Calculated properties

compound & space group & method & largest local moment [μ_B] & saturation magnetization [T] & energy by which FM order is favored over the best competing order [meV per magnetic atom] \\
\hline
MnFeSe$_2$ (manganese iron selenide) & Cm & r²SCAN+rVV10 & 4.19 & 0.00 & -240 \\
BaSrMn2P4 & Amm2 & r²SCAN & 3.74 & 0.00 & -530.8 \\
Gd2ONF & P2/m & r²SCAN & 6.85 & 0.00 & -5 \\
AlMoO$_4$ (aluminum molybdenum oxide) & P$\bar{4}$2$_1$m & r²SCAN+U & 0.57 & 0.00 & -4 \\